## glassy Nb–O (28.6 at.% Nb and 71.4 at.% O), Ru replacing Nb
HSE06 results
remark: this method missed its lab check; a learned potential made the glass; only 3 of 6 sites gave a value
standard deviation over sites of the vertical charge transition level above the VBM, charge -2 to -3: 0.15 eV

## glassy La–O (40 at.% La and 60 at.% O), Gd replacing La
HSE06 results
remark: this method missed its lab check; a learned potential made the glass
standard deviation over sites of the vertical charge transition level above the VBM, charge +1 to 0: 0.30 eV